Formula  Space group  Theory  Result
AlTl$_2$TeI$_3$  P2$_1$  r2SCAN  unit-cell volume (14 atoms) 582.7 Å³
IrKSe$_2$  R3m  mBEEF  unit-cell volume (hexagonal axes, 12 atoms) 275.6 Å³; volume per atom 22.97 Å³
O3-ScNaO$_2$  -  PBEsol  unit-cell volume (hexagonal axes, Z = 3) 138.4 Å³
FeNaS$_2$  Cm  r2SCAN  unit-cell volume 536.2 Å³; number of formula units Z 6
AlHSe  P$\bar{1}$  r2SCAN+rVV10  unit-cell volume (Z = 6) 301.7 Å³
Al$_{16}$AgNi$_{31}$Hf$_{16}$  I$\bar{4}$3m  r2SCAN  unit-cell volume (128 atoms) 1780 Å³; volume per atom 13.91 Å³
Pd$_3$Co  P4/mmm  SevenNet-l3i5 (machine-learned potential)  unit-cell volume (Z = 1) 58.16 Å³; volume per atom 14.54 Å³
C$_5$H$_5$BrIN  P2$_1$/m  r2SCAN+D3(BJ)-ATM+SOC  unit-cell volume (Z = 2) 378.8 Å³